- NdMg2Pt (Cmcm, orthorhombic): r2SCAN meta-GGA energy released on reaction with solid magnesium 0.03 eV per Mg atom, weight gain in the first step of magnesium uptake 25.1 %
- Ba2Mg2As2O (C2/m, monoclinic): r2SCAN meta-GGA ε(0) 21.7
- Y2CuGa5 (I4mm): r2SCAN meta-GGA absorptive part of the interband relative permittivity at 0.5 eV 40, absorptive part of the interband relative permittivity at 0.75 eV 38, absorptive part of the interband relative permittivity at 1 eV 52, absorptive part of the interband relative permittivity at 1.25 eV 42, absorptive part of the interband relative permittivity at 1.5 eV 42, absorptive part of the interband relative permittivity at 2 eV 34
- SrBePaN3 (P21/m): r2SCAN meta-GGA electric field gradient Vzz at Sr -5.75 ×10²¹ V/m², asymmetry parameter of the electric field gradient at Sr 0.09, magnitude of the Sr quadrupole coupling constant 42.4 MHz, highest Sr NQR frequency 7.06 MHz, electric field gradient Vzz at Be -0.69 ×10²¹ V/m², asymmetry parameter of the electric field gradient at Be 0.05
- HgCd4S5 (R3m): r2SCAN+rVV10 hydrostatic pressure coefficient of the energy gap 29.1 meV/GPa, calculated bandgap volume deformation potential αV -1.83 eV, calculated logarithmic volume derivative of the minimum direct bandgap -1.83 eV, bulk modulus 62.9 GPa
- NaZnSeH (R-3m, rhombohedral): r2SCAN+D4 lowest zone-center optical phonon frequency (negative if imaginary) 52.39 1/cm, average ε∞ 4.619, zero-frequency electronic refractive index (directional average) 2.149, linear birefringence (e-ray index minus o-ray index) -0.261
- CuAu-ordered CuInS2 (P-4m2), +3% biaxial strain in the (100) plane, other dimensions held: r2SCAN meta-GGA (remark: doubtful) lowest zone-center optical phonon frequency (negative if imaginary) 66.76 1/cm
- SrV3O7 (Pnma): r2SCAN+U lattice vibrational free energy at 50 K 73 meV atom⁻¹, lattice vibrational free energy at 100 K 71 meV atom⁻¹, lattice vibrational free energy at 200 K 62 meV atom⁻¹, lattice vibrational free energy at 298 K 46 meV atom⁻¹, lattice vibrational free energy at 600 K -39 meV atom⁻¹, lattice vibrational free energy at 1000 K -205 meV atom⁻¹
- Ba2ZnO3 (C2/c, monoclinic), fluorine replacing oxygen, site 8f at 0.18 0.33 0.87: r2SCAN with HSE06 band edges number of singly occupied orbitals in the +1 charge state 0.00, number of singly occupied orbitals in the 0 charge state 1, number of singly occupied orbitals in the -1 charge state 0.00
- BiRuO4 (Pc, monoclinic): r2SCAN and PBEsol+U elastic stiffness C11 172 GPa, elastic stiffness C12 108 GPa, elastic stiffness C13 86.5 GPa, elastic stiffness C22 214 GPa, elastic stiffness C23 126 GPa, elastic stiffness C33 287 GPa
- SmCrO3 (Pnma, orthorhombic): r2SCAN+U E_f -3.20 eV atom⁻¹
- MgHfAgAu (F-43m, cubic): HSE06 hybrid DFT calculated energy band gap 0.00 eV
- TiV4S8 (P63/mmc, hexagonal): HSE06 hybrid DFT calculated energy band gap 0.37 eV
- KHg(SCN)3 (P21/m, monoclinic): r2SCAN meta-GGA per-atom electron population of the occupied N(2p) states 3.6, occupied N 2p band center relative to the valence band maximum -3.08 eV, per-atom electron population of the occupied S(3p) states 4.3, occupied S 3p band center relative to the valence band maximum -2.72 eV
- Heusler ScCo2Sn: r2SCAN meta-GGA compression modulus 127 GPa
- Ti6NiS2 (P-62m): r2SCAN meta-GGA wavelength of the dip in R(λ) 410 nm, dip reflectivity R_dip 50 %
- BaMn3(PO4)3 (Imma), (010) surface, ending in half a plane of O over half a plane of BaPO2, half a plane of O and MnO2: r2SCAN meta-GGA surface relaxation Δz of the outer O atoms (relative to the slab center, outward positive) -0.19 Å
- LaAg2Al2 (Cmme, orthorhombic), platinum replacing silver (4-fold site), 1 in 12: PET-OMAD-S (machine-learned potential) substitutional energy -1.60 eV
- C13H14N2O5S (P-1, triclinic): r2SCAN+rVV10 E_hull 199 meV atom⁻¹, atomization energy per atom 4.90 eV atom⁻¹, ρ_calc 1.53 g cm⁻³
- Tl2CdF8 (C2/m, monoclinic): r2SCAN meta-GGA hole effective mass along [100] 1.7 m_e, mh* along b 4.5 m_e, out-of-plane hole effective mass (⊥ ab) 37 m_e
- SrPdGe3 (Fmm2, orthorhombic): r2SCAN meta-GGA mean atomic volume 20.7 A^3/atom
- CaFeO3 (Imma, orthorhombic): r2SCAN+U Drude plasma energy ħΩ_p 2.90 eV, vF,rms 5.60 ×10⁵ m/s, resistivity–mean free path product (ρλ) 34.9 ×10⁻¹⁶ Ω m², min. plasma freq. 2.74 eV, largest principal plasma frequency 3.01 eV, best-axis ρλ 33.0 ×10⁻¹⁶ Ω m²
- EuC10 (Im-3, cubic): r2SCAN meta-GGA per-atom electron population of the occupied Eu(5d) states 1.1, mean energy of the filled europium 5d states measured from the Fermi level -3.79 eV, per-atom electron population of the occupied Eu(4f) states 6.9, mean energy of the filled europium 4f states measured from the Fermi level -0.93 eV, per-atom electron population of the occupied C(2p) states 2.9, mean energy of the filled carbon 2p states measured from the Fermi level -7.52 eV
- SrInAsO (P63mc, hexagonal), at 300 K: r2SCAN meta-GGA cubic-to-harmonic force ratio in percent at classical thermal displacements 20, percentage of the inverse lifetime of heat-carrying phonons due to four-phonon collisions 10, percentage of lattice thermal conductivity from wave-like tunnelling 1